PBEsol+DMFT gives Ba4 Mo2 O7 S1 [C2/m] a γel of 39.21 mJ/(mol K²).
DFT-r2SCAN predicts that ordered CuGa0.5Al1.5 [P-4m2] has an energy above hull (E_hull) of 3 meV/atom, a cohesive energy of 3.75 eV/atom, a D(EF) of 0.27 per eV per atom, a γ_bare of 1.89 mJ/(mol K²) and a D_calc of 4.91 g/cm^3.
PBEsol+DMFT gives C4 Mo1 Si3 [Amm2] (pressure: 6 GPa) a γel of 6.872 mJ/(mol K²).
r2SCAN+rVV10 predicts that Cu1 Se3 Te1 Tl1 [Cmcm] has an energy above hull (E_hull) of 24 meV/atom, a cohesive energy of 3.03 eV/atom, a D(EF) of 0.32 per eV per atom, a γ_bare of 4.56 mJ/(mol K²), a D_calc of 7.15 g/cm^3 and an energy of formation including the spin-orbit interaction of -0.157 eV/atom.
r2SCAN+rVV10 predicts that RbMnP2S7 [C2] has an energy above hull (E_hull) of 0.0 meV/atom, a cohesive energy of 3.67 eV/atom, a D(EF) of 0.10 per eV per atom, a γ_bare of 2.5 mJ/(mol K²) and a D_calc of 2.70 g/cm^3.
DFT-r2SCAN predicts that AgAuZn3 [Cmcm] has an energy above hull (E_hull) of 65 meV/atom, a cohesive energy of 2.22 eV/atom, a D(EF) of 0.26 per eV per atom, a γ_bare of 3.05 mJ/(mol K²), a D_calc of 10.22 g/cm^3 and an energy of formation including the spin-orbit interaction of -0.087 eV/atom.
DFT-r2SCAN predicts that Sb2 Si1 V4 [I4/mcm] has an energy above hull (E_hull) of 8 meV/atom, a cohesive energy of 4.46 eV/atom, a D(EF) of 0.63 per eV per atom, a γ_bare of 10.36 mJ/(mol K²), a D_calc of 6.66 g/cm^3 and an energy of formation including the spin-orbit interaction of -0.398 eV/atom.
r2SCAN+rVV10 predicts that melt-quenched amorphous Si3C7 (ρ = 2.154 g/cm³) (remark: a learned potential made the glass) has a vibrational contribution to the entropy at 300 K of 1.24 k_B per atom and a vibrational zero-point energy of 124 meV/atom.
PBEsol+DMFT gives Al3 Ti2 Zn1 [Cmmm] a γel of 8.628 mJ/(mol K²).
DFT-r2SCAN gives Ba1 Mg2 Pt1 Si1 [I4mm] an energy above hull (E_hull) of 92 meV/atom, a cohesive energy of 3.78 eV/atom, a D(EF) of 0.40 per eV per atom, a γ_bare of 4.65 mJ/(mol K²), a D_calc of 5.79 g/cm^3 and an energy of formation including the spin-orbit interaction of -0.604 eV/atom.
PBEsol+DMFT gives Al3 Co4 Ni1 [Immm] a γel of 87.60 mJ/(mol K²).
PBEsol+DMFT gives Ni2 Zr1 [I4/mmm] a γel of 6.726 mJ/(mol K²).
DFT-r2SCAN predicts that B1 columbium carbide has a superconducting energy gap of 2.7 meV, a superconducting gap spread of 28 %, a London length λL of 36 nm, a coherence length in the superconducting state of 33 nm, a γ (with electron-phonon mass enhancement) of 3.3 mJ/(K² mol of formula units) and a D(EF) including both spins of 0.35 per eV per atom. Measurements on NbC (Fm-3m) find a Sommerfeld coefficient of 2.84 mJ/(mol K²) (nearly stoichiometric, composition closest to 1:1).
PBEsol+DMFT predicts that Mo3 Ta4 (100) [C2/m] (d_slab = 5.1 Å) has a γel of 19.047 mJ/(mol K²).
r2SCAN, harmonic gives Be3In2Te4 [I-4m2] a top-to-bottom frequency ratio of the lowest-lying gap in the r2SCAN phonon spectrum (set to 1 in the absence of a gap) of 2.40, a DFT-r2SCAN zero point energy of 38.6 meV/atom and a DFT (r2SCAN) vibrational entropy at T = 298 K of 312.3 J/(mol K).
PBEsol+DMFT at 600 K with a fixed double counting predicts that V9Cr3Ni4 [P42/mmc] has a proportion of states on the magnetic ions at the poorer edge of the DMFT band gap, defined as 0 if the gap is absent or set by a broad band of 0.00 % and an electronic heat capacity coefficient by DMFT of 117 mJ/(mol K²).